crystal, space group, functional, result
TaTiPtAl3, P63mc, GGA-PBEsol, unit cell volume 183.3 Å³; number of formula units Z 2
tetragonal Sc4Mg3, I4/mmm, GGA-PBEsol, volume of the conventional unit cell (14 atoms) 324.4 Å³
monoclinic Mg16Hf7NbO32, C2/m, r2SCAN meta-GGA, cell volume 1425 Å³; number of atoms in the cell 112
K3RbAg2Sb2, Pm, r2SCAN meta-GGA, volume of the unit cell 281.7 Å³; number of atoms in the cell 8
monoclinic SnSi5N8, Pm, PET-OMat-S+D3(BJ) (machine-learned potential), unit-cell volume 158.1 Å³; number of formula units Z 1; volume per atom 11.29 Å³
monoclinic Au4H4SeS3, Cm, r²SCAN+D3(BJ)-ATM, volume of the conventional unit cell (Z = 2) 452.1 Å³
trigonal PbGe2Se2Te, P3m1, r²SCAN0, cell volume 162.3 Å³; number of formula units Z 1
tetragonal CsWN2F, P4/mmm, GGA-PBE, unit cell volume 74.83 Å³; number of formula units Z 1; volume per atom 14.97 Å³
tetragonal CsCeMnCl7, P42/mmc, r²SCAN+U, unit cell volume 589.2 Å³; number of formula units Z 2
orthorhombic Ca2PF, Pmmn, r2SCAN meta-GGA, volume of the unit cell (8 atoms) 169.6 Å³
zircon-type YAsO4, I41/amd, r2SCAN meta-GGA, unit-cell volume 315.8 Å³; number of formula units Z 4
monoclinic titanium trisulfide, P21/m, DFT-LDA, unit cell volume (Z = 2) 137.5 Å³
Ti2BC, P-3m1, r2SCAN meta-GGA, volume of the unit cell 85.68 Å³; number of formula units Z 2
La2RuCu3, R-3m, r2SCAN meta-GGA, unit cell volume (hexagonal axes) 324.2 Å³; number of formula units Z 3
GaTi3N4, Pm, r2SCAN meta-GGA, conventional cell volume 169.6 Å³; number of formula units Z 2
orthorhombic Y3Ga7, Cmmm, r2SCAN meta-GGA, unit cell volume (20 atoms) 402.9 Å³; volume per atom 20.15 Å³
monoclinic AcPTe, P21/m, HSE06 hybrid DFT, conventional cell volume 370.3 Å³; number of atoms in the cell 12
trigonal ordered In0.125Ga0.875Se0.625S0.375, P3m1, HSE06+D3, unit cell volume (16 atoms) 390.3 Å³
LiMn3O4, P-4m2, r2SCAN meta-GGA, unit cell volume (Z = 1) 77.68 Å³
monoclinic Ba2Ag2Te3, C2/m, r²SCAN+rVV10, cell volume V 476.3 Å³; number of atoms in the cell 14
anti-CdCl2-type diyttrium carbide, -, r²SCAN+rVV10, unit-cell volume (hexagonal axes) 206.5 Å³; number of atoms in the cell 9
trigonal SnZr3Ge4, P3m1, GGA-PBE, unit cell volume 437.5 Å³; number of atoms in the cell 16; volume per atom 27.34 Å³
cubic MgGd4Rh, F-43m, PBE+U, volume of the unit cell 2711 Å³; number of atoms in the cell 96
orthorhombic Cr3Al2B2, Cmmm, r2SCAN meta-GGA, conventional cell volume (14 atoms) 151.3 Å³